Computed values

ordered Si₀.₅Ge₀.₅O₂ (Pmn2₁) / rigid-ion Morse (force field) / volume of the conventional unit cell: 106.4 Å³ / number of atoms in the cell: 12
LiTiPdGa (F-43m) / r2SCAN meta-GGA / volume of the conventional unit cell: 226.1 Å³ / number of formula units Z: 4
Mo₂NbW (Cmmm) / PET-OMAD-S (machine-learned potential) / volume of the conventional unit cell (8 atoms): 127.3 Å³ / volume per atom: 15.92 Å³
MnFeSb (P-62m) / DFT (PBEsol) / volume of the conventional unit cell: 135.0 Å³ / number of atoms in the cell: 9 / volume per atom: 15.00 Å³
C₄K₃Pd₂Rb (Pm) / r2SCAN+rVV10 / volume of the conventional unit cell: 239.9 Å³ / number of formula units Z: 1
BiF₇Hg₂ (Cm) / r2SCAN meta-GGA / volume of the conventional unit cell (Z = 2): 270.6 Å³
Cs₂H₂SSe (P1) / rMS-RPBEl (remark: doubtful) / volume of the conventional unit cell: 230.9 Å³ / number of formula units Z: 1
GdMn2O5 (Pbam) / r2SCAN+U / volume of the conventional unit cell: 358.4 Å³ / number of formula units Z: 4
GeHfZn₂ (P4/mmm) / DFT (PBEsol) / volume of the conventional unit cell: 63.19 Å³ / number of atoms in the cell: 4 / volume per atom: 15.80 Å³
Pt₃SeTe₅ (R3) / rVV10 / volume of the conventional unit cell (hexagonal axes): 696.6 Å³ / number of formula units Z: 3 / volume per atom: 25.80 Å³
AlCd₂NS₂ (Cmc2₁) / PET-MAD-S 1.6 (machine-learned potential) / volume of the conventional unit cell (24 atoms): 457.2 Å³
ordered Mg₀.₅Zn₀.₅O (Amm2) / DFT (PBE) / volume of the conventional unit cell: 237.8 Å³ / number of atoms in the cell: 24 / volume per atom: 9.908 Å³